crystal; space group; theory; result
TiGeVO6; P-421m, tetragonal; r²SCAN+U; "volume of the unit cell 355.0 Å³; number of atoms in the cell 36"
CdSn2O5; Cmcm, orthorhombic; r²SCAN+rVV10; "unit cell volume 446.4 Å³; number of formula units Z 4"
ZnHfO3; R3c; HSE06; "unit cell volume (hexagonal axes) 347.8 Å³; number of atoms in the cell 30"
AgInTe2; R3m, rhombohedral; PBEsol; unit cell volume (hexagonal axes, 12 atoms) 397.4 Å³
Ni3RhZn; P21/m; r2SCAN; "volume of the unit cell 117.2 Å³; number of atoms in the cell 10"
Li16Ta2P8O; R-3; PBEsol; unit-cell volume (hexagonal axes, 81 atoms) 1271 Å³
BaCu2P2; I4/mmm; r2SCAN; "unit cell volume 192.5 Å³; number of atoms in the cell 10"
MgPtCuPb; F-43m; PET-OMAD-S (machine-learned potential); unit cell volume (Z = 4) 277.7 Å³
Cd2AsBr; R3m; MACE-MPA-0 (machine-learned potential); unit cell volume (hexagonal axes, Z = 3) 394.8 Å³
Ti3VS8; P2/m; PBE+D3(BJ); "unit cell volume 209.4 Å³; number of formula units Z 1"
KNa4Ba; P-6m2, hexagonal; PBEsol; "unit cell volume 539.0 Å³; number of formula units Z 2; volume per atom 44.91 Å³"
Bi(IO3)(SO4); P21/c; r²SCAN+rVV10; conventional cell volume (40 atoms) 555.2 Å³
HfZrO4; Pc, monoclinic; LDA; "unit cell volume 134.5 Å³; number of atoms in the cell 12"
LuWO4; I41/a; r2SCAN; "volume of the conventional unit cell 288.6 Å³; number of formula units Z 4; volume per atom 12.02 Å³"
NaGdSSe; R3m, rhombohedral; SevenNet-0 (machine-learned potential); "volume of the conventional unit cell (hexagonal axes) 301.4 Å³; number of atoms in the cell 12"
TiNiBC; P4/nmm, tetragonal; r2SCAN; conventional cell volume (8 atoms) 76.88 Å³
BiBrF2; R3m, rhombohedral; vdW-DF-cx; "cell volume V (hexagonal axes) 231.8 Å³; number of formula units Z 3"
Ta3Mo3Al2C4; P-3m1; r2SCAN; "unit cell volume 153.7 Å³; number of formula units Z 1"
BiSnCl5; C2, monoclinic; r²SCAN+rVV10; "cell volume V 730.5 Å³; number of formula units Z 4"
FeRuIr2; Pmmm, orthorhombic; r2SCAN; "cell volume 54.28 Å³; number of formula units Z 1; volume per atom 13.57 Å³"
K2RhO2F; P-3m1, trigonal; HSE06; "unit cell volume 83.07 Å³; number of formula units Z 1; volume per atom 13.84 Å³"
PtNi3Si8; P4/mmm; PBE; "unit-cell volume (Z = 1) 170.5 Å³; volume per atom 14.21 Å³"
Sc3Ru2Co; P4/mmm, tetragonal; MACE-MPA-0 (machine-learned potential); "cell volume 97.42 Å³; number of atoms in the cell 6; volume per atom 16.24 Å³"
RbUO3I; P21/m, monoclinic; r²SCAN+rVV10; "conventional cell volume 278.9 Å³; number of formula units Z 2"